Computed values

| Compound | Symmetry | Theory | Result | lab value |
|---|---|---|---|---|
| SrMgTiPt2 | I-4m2 | r²SCAN | E_above_hull 63 meV atom⁻¹; cohesive energy 4.73 eV/atom; DOS at EF 0.78 per eV per atom; bare linear specific-heat coefficient γb 9.20 mJ/(mol K²); ρ_calc 8.64 g cm⁻³; formation energy per atom including spin-orbit coupling -0.804 eV/atom | - |
| VCrFeSi | F-43m, no. 216 | r²SCAN | E_above_hull 77 meV atom⁻¹; cohesive energy 4.65 eV/atom; DOS at EF 0.51 per eV per atom; bare linear specific-heat coefficient γb 4.80 mJ/(mol K²); ρ_calc 6.83 g cm⁻³ | - |
| Zr3Co7Cu2 | R-3m | r²SCAN | E_above_hull 60 meV atom⁻¹; cohesive energy 4.99 eV/atom; DOS at EF 0.59 per eV per atom; bare linear specific-heat coefficient γb 16.7 mJ/(mol K²); ρ_calc 8.33 g cm⁻³ | - |
| LaRhSn2 | Cmcm, no. 63 | r²SCAN | E_above_hull 0.0 meV atom⁻¹; cohesive energy 4.82 eV/atom; DOS at EF 0.45 per eV per atom; bare linear specific-heat coefficient γb 4.20 mJ/(mol K²); ρ_calc 8.17 g cm⁻³; formation energy per atom including spin-orbit coupling -0.844 eV/atom | - |
| Rh2AuZn3 | Cmmm, no. 65 | r²SCAN | E_above_hull 0.0 meV atom⁻¹; cohesive energy 3.56 eV/atom; DOS at EF 0.17 per eV per atom; bare linear specific-heat coefficient γb 2.40 mJ/(mol K²); ρ_calc 11.89 g cm⁻³; formation energy per atom including spin-orbit coupling -0.440 eV/atom | - |
| Sc4IrAu3 | P4/mmm, no. 123 | r²SCAN | E_above_hull 17 meV atom⁻¹; cohesive energy 5.10 eV/atom; DOS at EF 0.64 per eV per atom; bare linear specific-heat coefficient γb 12.08 mJ/(mol K²); ρ_calc 10.71 g cm⁻³; formation energy per atom including spin-orbit coupling -0.930 eV/atom | - |
| Ag2PbInBr8 | P2/m, no. 10 | r2SCAN+rVV10 | E_above_hull 54 meV atom⁻¹; cohesive energy 2.69 eV/atom; DOS at EF 0.44 per eV per atom; bare linear specific-heat coefficient γb 12.4 mJ/(mol K²); ρ_calc 5.39 g cm⁻³; formation energy per atom including spin-orbit coupling -0.675 eV/atom | - |
| Pt2CuGa | P4/mmm | r²SCAN | E_above_hull 6 meV atom⁻¹; cohesive energy 5.04 eV/atom; DOS at EF 0.19 per eV per atom; bare linear specific-heat coefficient γb 1.80 mJ/(mol K²); ρ_calc 15.56 g cm⁻³; formation energy per atom including spin-orbit coupling -0.487 eV/atom | - |
| TiTa3Mn4 | P4/mmm, no. 123 | r²SCAN | E_above_hull 13 meV atom⁻¹; cohesive energy 5.30 eV/atom; DOS at EF 0.54 per eV per atom; bare linear specific-heat coefficient γb 10.16 mJ/(mol K²); ρ_calc 12.13 g cm⁻³; formation energy per atom including spin-orbit coupling -0.131 eV/atom | - |
| Sr2Pt4Ge3P | P-4m2, no. 115 | r²SCAN | E_above_hull 45 meV atom⁻¹; cohesive energy 4.99 eV/atom; DOS at EF 0.44 per eV per atom; bare linear specific-heat coefficient γb 10.4 mJ/(mol K²); ρ_calc 10.3 g cm⁻³; formation energy per atom including spin-orbit coupling -0.842 eV/atom | - |
| ordered Zr0.5Ti0.5Zn2 | F-43m, no. 216 | r²SCAN | E_above_hull 0.0 meV atom⁻¹; cohesive energy 3.05 eV/atom; DOS at EF 0.37 per eV per atom; bare linear specific-heat coefficient γb 2.61 mJ/(mol K²); ρ_calc 7.07 g cm⁻³ | - |
| L10 CoPt | P4/mmm | r²SCAN | E_above_hull 3 meV atom⁻¹; cohesive energy 5.34 eV/atom; DOS at EF 0.70 per eV per atom; bare linear specific-heat coefficient γb 3.32 mJ/(mol K²); ρ_calc 15.79 g cm⁻³; formation energy per atom including spin-orbit coupling -0.126 eV/atom | CoPt (phase not stated): density 15.7 g/cm³ (X-ray density) |
| Sr2CaAl | P4mm | r²SCAN | E_above_hull 60 meV atom⁻¹; cohesive energy 2.40 eV/atom; DOS at EF 0.31 per eV per atom; bare linear specific-heat coefficient γb 2.96 mJ/(mol K²); ρ_calc 2.53 g cm⁻³ | - |
| CuAu3Zn6 | P21/m, no. 11 | r²SCAN | E_above_hull 20 meV atom⁻¹; cohesive energy 2.47 eV/atom; DOS at EF 0.23 per eV per atom; bare linear specific-heat coefficient γb 5.5 mJ/(mol K²); ρ_calc 11.79 g cm⁻³; formation energy per atom including spin-orbit coupling -0.178 eV/atom | - |
| NiRhPtAl | I-4m2, no. 119 | r²SCAN | E_above_hull 27 meV atom⁻¹; cohesive energy 5.47 eV/atom; DOS at EF 0.58 per eV per atom; bare linear specific-heat coefficient γb 5.48 mJ/(mol K²); ρ_calc 12.01 g cm⁻³; formation energy per atom including spin-orbit coupling -0.620 eV/atom | - |
| Ta3Mn | P4/mmm, no. 123 | r²SCAN | E_above_hull 51 meV atom⁻¹; cohesive energy 6.79 eV/atom; DOS at EF 0.61 per eV per atom; bare linear specific-heat coefficient γb 5.72 mJ/(mol K²); ρ_calc 15.36 g cm⁻³; formation energy per atom including spin-orbit coupling -0.030 eV/atom | - |